First-principles data

Crystal & Symmetry & Theory & Formation energy per atom [eV/atom] \\
\hline
ordered Ga0.5Al0.5P0.75Sb0.25 & Cm, monoclinic & PET-OMat-S (machine-learned potential) & -0.38 \\